Calculated properties

ordered Ta₀.₅Nb₀.₅Ni₃ (#123)
functional: PBE
unit cell volume: 100.0 Å³
number of atoms in the cell: 8

FePt (R-3m)
functional: MACE-MPA-0 (machine-learned potential)
unit cell volume (hexagonal axes, Z = 3): 85.17 Å³

Mo2Ru (I4/mmm)
functional: PET-MAD-S 1.6 (machine-learned potential)
unit cell volume (6 atoms): 90.75 Å³
volume per atom: 15.13 Å³

Zr3N4 (R-3m)
functional: r2SCAN
unit cell volume (hexagonal axes, Z = 3): 258.9 Å³
volume per atom: 12.33 Å³

Fe₃AlSi₂ (#123)
functional: mBEEF
unit cell volume: 62.35 Å³
number of atoms in the cell: 6

layered perovskite potassium tetrafluoronickelate(II)
functional: PBE+U
unit cell volume (Z = 2): 217.9 Å³
volume per atom: 15.56 Å³

MgYPd₅P₂ (#123)
functional: PBEsol
unit cell volume (9 atoms): 139.2 Å³

LiFe₃Pd₄Al₈ (#166)
functional: r2SCAN
unit cell volume (hexagonal axes, 48 atoms): 644.6 Å³
volume per atom: 13.43 Å³